Calculated properties

| Crystal | Symmetry | Theory | Result |
|---|---|---|---|
| Cs$_{2}$I$_{6}$Pd | I4/mmm | DFT-r2SCAN | cell volume V (Z = 2) 767.3 Å³ |
| La$_{2}$Pt$_{2}$Sn | Cmmm | DFT-r2SCAN | unit cell volume (Z = 2) 252.4 Å³ |
| GdFe5Ge7 | Imm2, No. 44 | PBE+U | volume of the conventional unit cell (Z = 2) 383.5 Å³ |
| Hf$_{4}$N$_{4}$Ta | I4/m | r²SCAN+SOC | unit cell volume 224.6 Å³; number of formula units Z 2; volume per atom 12.48 Å³ |
| FeMgO$_{6}$Si$_{2}$ | C2/c | r²SCAN+U | unit cell volume 444.4 Å³; number of formula units Z 4 |
| L12 Ni$_{3}$Pt | Pm$\bar{3}$m | DFT-PBE | unit cell volume 48.82 Å³; number of formula units Z 1 |
| K$_{3}$O$_{8}$ReTe | R3m | DFT-r2SCAN | unit cell volume (hexagonal axes, Z = 3) 680.5 Å³ |
| MnFe4 | Fmmm | DFT-r2SCAN | cell volume V (Z = 4) 241.2 Å³; volume per atom 12.06 Å³ |
| BiHfPt$_{2}$ScSn | P$\bar{4}$m2 | DFT-r2SCAN | volume of the unit cell (6 atoms) 132.1 Å³ |
| AlTe | R$\bar{3}$m | r²SCAN+D3(BJ) | volume of the unit cell (hexagonal axes) 376.1 Å³; number of atoms in the cell 12 |
| B1 FK | - | DFT (LDA) | cell volume V (8 atoms) 137.1 Å³ |
| Al$_{3}$CoCu | P3m1 | DFT-PBEsol | volume of the unit cell (5 atoms) 69.18 Å³ |
| Li2HgSiS3Se | Cm | MACE-MPA-0 (machine-learned potential) | cell volume V (16 atoms) 351.8 Å³ |
| CdGeI | P$\bar{3}$m1 | r²SCAN+D4 | volume of the conventional unit cell (6 atoms) 190.0 Å³; volume per atom 31.67 Å³ |
| Al3GaTe2Se2 | P3m1 | PBE+D3(BJ) | conventional cell volume (8 atoms) 218.9 Å³ |
| Li$_{3}$Te | Pm$\bar{3}$m | DFT-HSE06 | volume of the unit cell (Z = 1) 71.87 Å³ |
| cubic BaO$_{3}$Sn | Pm$\bar{3}$m | PBEsol, at 300 K with vibrations, on the crystal relaxed again in that | unit cell volume 71.00 Å³; number of atoms in the cell 5 |
| AgInPdSc | F$\bar{4}$3m | DFT-PBEsol | conventional cell volume 284.7 Å³; number of formula units Z 4 |
| ClInLiN | R3m | PET-OMat-S+D3(BJ) (machine-learned potential) | unit cell volume (hexagonal axes) 185.3 Å³; number of atoms in the cell 12; volume per atom 15.44 Å³ |
| Cl$_{6}$Li$_{2}$MnZn | R3 | r²SCAN+U | unit cell volume (hexagonal axes, 30 atoms) 593.7 Å³ |
| rhombohedral FNdO | - | r²SCAN+rVV10 | unit cell volume (hexagonal axes, 18 atoms) 266.4 Å³; volume per atom 14.80 Å³ |
| AlGa$_{4}$NP$_{4}$ | R3m | DFT-r2SCAN | cell volume V (hexagonal axes, Z = 3) 546.8 Å³; volume per atom 18.23 Å³ |
| PdPt3Ni6 | Pm | DFT-PBEsol | unit cell volume (Z = 1) 123.8 Å³ |
| O$_{3}$SrZr | Pnma | DFT-PBEsol | unit-cell volume 273.6 Å³; number of atoms in the cell 20; volume per atom 13.68 Å³ |